DFT results

Compound; Space group; System; Functional; Calculated energy band gap [eV]; experiment
KCrSnS4; Pm; -; HSE06; 2.03; -
Pt2Sc; No. 62; -; r²SCAN; 0.00; Pt2Sc (Laves, Fd-3m): band gap = 0 eV (a metal, no gap)
AlBN2; No. 160; -; N12-SX; 4.18; -
C13H10BrN5O8; No. 1; -; HSE06; 2.81; -
HgAuS; No. 12; (0 0 1) surface plane, 19.4-Å-thick slab; EV93; 0.00; -
ThLa2Ba2Sb3S2; No. 139; -; r2SCAN+rVV10; 0.00; -
Pt3Co7Fe2; No. 8; -; HSE06; 0.00; -
NiPd2ZrSi4; No. 6; -; MS-B86bl; 0.00; -